DFT results

Crystal	Method	Shortest distance across the interface [Å]	Interfacial dipole energy [eV]
hexagonal Mg(0001)/trigonal CaMg$_2$Bi$_2$(0001) interface	r²SCAN+rVV10	2.96	0.335
tetragonal Mn$_2$Au(001)/trigonal SnSe$_2$(0001) interface	r²SCAN+rVV10	2.43	-1.70